{"compound": "GaTaO4", "space_group": "Pnc2", "method": "r²SCAN shifted to the HSE06 gap", "RI (long-wavelength limit)": 2.10, "ion-clamped dielectric constant": 4.41, "refractive index n (λ = 589 nm)": 2.14, "birefringence in the long-wavelength limit": 0.109, "birefringence value (Δn) at λ = 589 nm": 0.119, "V_d": 35}
{"compound": "P4_132 Ta3Al2C (100)/Fd-3m YNi2 (100) interface", "method": "r²SCAN+rVV10", "interfacial work of separation [J m⁻²]": 4.02, "minimum interfacial distance [Å]": 2.00, "contact potential across the interface [eV]": 0.13}
{"compound": "La6CO5", "space_group": "C2/m", "system": "neutral H interstitial, 36-atom cell", "method": "r²SCAN", "DOS within ~0.4 eV of E_F [states/eV per atom]": 0.345}
{"compound": "Pt (001)/KTaO3 (110) (cubic perovskite type) interface", "method": "r²SCAN+rVV10", "remark": "this method failed a lab check: a work of adhesion's change between two substrates", "interfacial work of separation [J m⁻²]": 1.12, "W_adh (upper limit 2 × metal surface energy) [J m⁻²]": 1.12, "wetting angle θ [°]": 124}
{"compound": "AgIn5Te4Se4", "space_group": "P-42m", "method": "r²SCAN with spin–orbit coupling", "hole-band spin splitting [meV]": 0.00, "valence-band spin-splitting coefficient α [eV Å]": 0.06, "spin-orbit-induced spin splitting in the conduction band [meV]": 0.00, "conduction-band spin-splitting constant α [eV Å]": 0.15}
{"compound": "Er3Ag2Ga9", "space_group": "Immm", "method": "Meep, on r²SCAN", "ER of the wire-grid polarizer (WGP) at 365 nm [dB]": 33.9, "wire grid polarizer transmission (365 nm) [%]": 69}
{"compound": "Ni2PdGa2", "space_group": "P4/mbm", "method": "r²SCAN", "plasma energy [eV]": 4.63, "rms electron group velocity at E_F [×10⁵ m/s]": 4.59, "figure of merit ρ_0λ [×10⁻¹⁶ Ω m²]": 12.2, "lowest plasma frequency ω_p [eV]": 4.43, "ω_p,max [eV]": 5.00, "product of bulk resistivity and mean free path (ρ_0λ) along the optimal axis [×10⁻¹⁶ Ω m²]": 10.2}
{"compound": "ZrAl3-type Pd3In", "space_group": "I4/mmm", "method": "HSE", "remark": "doubtful: the average over energy may be far from the value at the Fermi level itself, and can even change the other way", "DOS within ~0.2 eV of E_F [states/eV per atom]": 0.137}